compound, symmetry, case, functional, remark, result
Ba2MgC6O6N6, "R-3, rhombohedral", V_O center, r²SCAN with HSE06 band edges, further charges may be stable, (2+/+) level relative to the valence band maximum 0.71 eV; (2+/+) level's depth below the conduction band minimum 4.98 eV; (+/0) level relative to the valence band maximum 2.28 eV; (+/0) level's depth below the conduction band minimum 3.41 eV; (0/-) level relative to the valence band maximum 5.17 eV; (0/-) level's depth below the conduction band minimum 0.53 eV
amorphous TiO2, -, "Y on Ti's site, mean over sites", r²SCAN, the same calculation in HSE06 failed its lab check; a learned potential made the glass, (0/-) level relative to the valence band maximum 0.45 eV
SiC, "P3m1, trigonal", H_i center, r²SCAN with HSE06 band edges, -, (+/-) level relative to the valence band maximum 1.78 eV; (+/-) level's depth below the conduction band minimum 0.86 eV
MgCd4S5, "I-4, tetragonal", In_Cd center, HSE, -, (+/0) level relative to the valence band maximum 2.54 eV; (+/0) level's depth below the conduction band minimum 0.04 eV
Ag2CdSnSe3S, "Cm, monoclinic", V_S center, r²SCAN+rVV10 with HSE06 band edges, further charges may be stable, (2+/0) level relative to the valence band maximum 0.12 eV; (2+/0) level's depth below the conduction band minimum 0.70 eV
LiTaO2, "P6_3/mmc, hexagonal", V_Li center, HSE, -, (0/-) level relative to the valence band maximum 0.05 eV; (0/-) level's depth below the conduction band minimum 2.64 eV
amorphous Al50N50, -, "Ti_i center, mean over sites", HSE, this method failed its lab check in oxides; a learned potential made the glass, (3+/2+) level relative to the valence band maximum 1.41 eV; (3+/2+) level's depth below the conduction band minimum 2.10 eV; (2+/+) level relative to the valence band maximum 2.33 eV; (2+/+) level's depth below the conduction band minimum 1.19 eV; (+/0) level relative to the valence band maximum 2.67 eV; (+/0) level's depth below the conduction band minimum 0.84 eV
BeSnAsP, I212121, Al on Sn's site, HSE, -, (0/-) level relative to the valence band maximum 0.03 eV; (0/-) level's depth below the conduction band minimum 1.35 eV
orthorhombic Cu2CdGeSe4, -, V_Cu center, DD-RSH-CAM, -, (0/-) level relative to the valence band maximum 0.05 eV; (0/-) level's depth below the conduction band minimum 1.29 eV
Bi2In4S9, P-3c1, "Sn on In's site, site 4d at 1/3 2/3 0.02", DD-RSH-CAM, further charges may be stable, (+/-) level relative to the valence band maximum 1.51 eV; (+/-) level's depth below the conduction band minimum 0.53 eV
BaTa2O6, "P-31m, trigonal", V_O center, HSE, further charges may be stable, (2+/0) level relative to the valence band maximum 3.84 eV; (2+/0) level's depth below the conduction band minimum 2.09 eV; (0/-) level relative to the valence band maximum 4.97 eV; (0/-) level's depth below the conduction band minimum 0.96 eV; (-/2-) level relative to the valence band maximum 5.50 eV; (-/2-) level's depth below the conduction band minimum 0.44 eV
Al4SnO7, "Pmn2_1, orthorhombic", "N_O center, site 4b at 0.22 0.36 0.17", HSE, further charges may be stable, (0/-) level relative to the valence band maximum 1.38 eV; (0/-) level's depth below the conduction band minimum 3.29 eV
AgMgAsO4, "I-4, tetragonal", V_O center, r²SCAN with HSE06 band edges, further charges may be stable, (+/0) level relative to the valence band maximum 0.98 eV; (+/0) level's depth below the conduction band minimum 2.53 eV
TlRe3Se4Cl2, "P-1, triclinic", "V_Cl center, site 2i at 0.08 0.92 0.24", HSE, -, (+/0) level relative to the valence band maximum 1.24 eV; (+/0) level's depth below the conduction band minimum 0.95 eV
SrCuTeF, P4/nmm, Te vacancy, r²SCAN with HSE06 band edges, further charges may be stable, (2+/0) level relative to the valence band maximum 0.34 eV; (2+/0) level's depth below the conduction band minimum 2.20 eV; (0/-) level relative to the valence band maximum 1.82 eV; (0/-) level's depth below the conduction band minimum 0.72 eV; (-/2-) level relative to the valence band maximum 1.97 eV; (-/2-) level's depth below the conduction band minimum 0.58 eV
NdEr3S6, "P2_1/m, monoclinic", Mg_Nd center, DD-RSH-CAM, 4f levels left out, (+/-) level relative to the valence band maximum 0.76 eV; (+/-) level's depth below the conduction band minimum 1.35 eV